Computed values

crystal  symmetry  system  theory  remark  result  observed
Ti3NiIr2InAl2  Amm2  -  DFT-r2SCAN  -  reflectivity at 450 nm 54 %; reflectivity at 550 nm 54 %; reflectivity at 633 nm 57 %; reflectivity at 650 nm 58 %  -
Au4La2Rh3  No. 69  dilute Mn impurity  DFT-r2SCAN  it replaces Rh  dissolution enthalpy under solute-saturated conditions 0.30 eV; volume change 0.8 Å³ per solute atom; solute magnetic moment 4.0 μ_B  -
CuRbSe3Y  No. 11  -  r2SCAN+rVV10  -  hyperbolic spectral bandwidth Δ(ħω) 0.12 eV; avg. Im ε_inter for λ from 800 to 2500 nm 2.9  -
Ag2Mn3V3O12  C2/c  -  DFT-r2SCAN  -  total magnetic moment per atom 0.7 μB/atom  -
AuInPd  No. 166  (11-20)-oriented surface, 4.4 Å thin film  DFT-HSE06  -  calculated E_gap 0.0 eV  -
CSi2  No. 138  temperature: 900, bands: hse06, carriers: holes, doping: 19  strained cells' levels (r2SCAN, without spin-orbit coupling)  -  hole deformation potential 0.6 eV  -
LaPbPd  No. 189  -  DFT-r2SCAN  -  plasma energy ħω_p along a 1.8 eV; Drude plasma energy ħω_p in the c direction 2.8 eV  -
Ba5Se4Te  Immm  -  HLE16  -  mean electronic dielectric constant ε∞ 4.263; zero-frequency electronic refractive index (directional average) 2.065  -
Al8NbZr3  No. 160  -  DFT-r2SCAN  -  11 component of the elastic stiffness tensor in Voigt notation 259 GPa; 12 component of the elastic stiffness tensor in Voigt notation 60.4 GPa; 13 component of the elastic stiffness tensor in Voigt notation 65.0 GPa; 33 component of the elastic stiffness tensor in Voigt notation 254 GPa; 44 component of the elastic stiffness tensor in Voigt notation 104 GPa; 14 component of the elastic stiffness tensor in Voigt notation 6.0 GPa  -
MgPtAgIn  F-43m  -  PET-OMAD-S (machine-learned potential)  -  isotropic shear modulus μ (Hill approximation) 28.97 GPa; isotropic Young's modulus in the Voigt–Reuss–Hill (VRH) scheme 79.80 GPa; elastic stiffness constant C11 119.4 GPa; elastic stiffness constant C12 102.9 GPa; elastic stiffness constant C44 62.41 GPa; νH 0.377  -
BiGaHfO5  No. 15  -  DFT-r2SCAN  -  hole effective mass at 14° from the normal to the bc plane 0.70 m₀; hole effective mass along the b axis 0.81 m₀; hole band mass in a direction inclined at 14° to [001] 3.2 m₀  -
spherocobaltite (CCoO3)  -  -  r2SCAN+U  -  shear modulus 61.5 GPa; E-modulus 160 GPa; Poisson's ratio (μ) 0.30; density ρ 4.22 g/cm3; bulk modulus B 128 GPa; universal anisotropy factor AU 0.63  density = 4.13 g/cm³ (sphaerocobaltite), bulk modulus = 125 GPa
C10H8N4  No. 2  -  r2SCAN+rVV10  -  minimum C–H interatomic distance 1.08 Å; minimum N–N interatomic distance 1.25 Å; minimum C–N interatomic distance 1.34 Å; minimum C–C interatomic distance 1.38 Å  -
MoNi2TiZn2  No. 164  -  DFT-PBEsol  -  calculated E_gap 0.0 eV  -
murdochite-type Mg6MnO8  -  +1% axial strain in the [001] direction  DFT-HSE06  -  largest on-site spin moment 2.981 μ_B  -
ScSi2Y2  No. 127  -  DFT-r2SCAN  -  D(EF) 0.54 per eV per atom  -
BiScSe3  P21/m  -  r2SCAN+SOC  The undoped crystal's own electrons and holes change the coefficient by 10 μV/K or more up to 10¹⁸ per cm³ at 600 K and up to 10¹⁹ at 900 K, and the second set's often at heavier doping and lower temperature too. Those values hang on the gap, and on giving electrons and holes the same relaxation time. r2SCAN usually makes a gap too narrow. HSE06 gives these bands a gap of 0.84 eV  intrinsic Seebeck coefficient at 300 K -31 μV/K  -
CaNb4O11  No. 182  300 K  DFT-r2SCAN  -  frequency below which phonons contribute 50% of κL in 100 nm grains 76 cm^-1; frequency below which phonons contribute 90% of κL in 100 nm grains 313 cm^-1  -
Ag3Al5Ca2  No. 115  -  DFT-r2SCAN  -  CIE L* 83; CIELAB red-green coordinate a* 2; CIELAB yellow-blue coordinate b* -3; C* (CIELAB color) 3  -
Y3Ni4Pb4  Immm  -  HISS  -  volume per atom 20 Å^3/atom  -
C2H14N2O16P4Sc2  P2/c  -  r2SCAN+rVV10  -  formation energy relative to the convex hull 28 meV/atom; cohesive energy of the solid 4.88 eV per atom; density ρ 2.44 g/cm3  -
Cd3I5Cl  P31m  -  rev-vdW-DF2  -  total magnetic moment per atom 0.0 μB/atom  -
Ni3Sn-type Al3La  No. 194  (0001)-oriented surface, Al3La-terminated, with Al3La beneath  DFT-r2SCAN  -  direction-averaged surface stress (tensile positive) 0.6 N/m  -
AsBaNa  No. 216  -  DFT-PBEsol  -  E_form -0.8 eV per atom  -